Calculated properties

* glassy 48.4Al2O3-41.3SiO2-10.3Ta2O5 (mol%): r2SCAN+rVV10 (remark: a learned potential made the glass) S_vib at T = 300 K 1.72 k_B per atom, zero-point vibrational energy (ZPVE) 92.0 meV/atom
* amorphous Fe82B12Ga6: r2SCAN (remark: a learned potential made the glass) S_vib at T = 300 K 3.22 k_B per atom, zero-point vibrational energy (ZPVE) 43.9 meV/atom
* glassy 42.6Al2O3-27.9HfO2-12.4La2O3-17.1TiO2 (mol%): r2SCAN+rVV10 (remark: a learned potential made the glass) S_vib at T = 300 K 2.04 k_B per atom, zero-point vibrational energy (ZPVE) 78.2 meV/atom
* amorphous Hf62Si38 oxynitride with 11% N: r2SCAN+rVV10 (remark: a learned potential made the glass) S_vib at T = 300 K 2.14 k_B per atom, zero-point vibrational energy (ZPVE) 81.9 meV/atom
* a-Co65Fe25B10: r2SCAN (remark: a learned potential made the glass; some cells are partly ordered) S_vib at T = 300 K 3.30 k_B per atom, zero-point vibrational energy (ZPVE) 42.9 meV/atom
* glassy Si0.89B0.06Al0.05O0.873N0.714: r2SCAN+rVV10 (remark: a learned potential made the glass) S_vib at T = 300 K 1.40 k_B per atom, zero-point vibrational energy (ZPVE) 109 meV/atom
* glassy Ge24Te44Se32: r2SCAN+rVV10 (remark: a learned potential made the glass) S_vib at T = 300 K 5.39 k_B per atom, zero-point vibrational energy (ZPVE) 23.3 meV/atom
* glassy 68.1Al2O3-27.6HfO2-4.3Ta2O5 (mol%): r2SCAN+rVV10 (remark: a learned potential made the glass) S_vib at T = 300 K 1.76 k_B per atom, zero-point vibrational energy (ZPVE) 85.9 meV/atom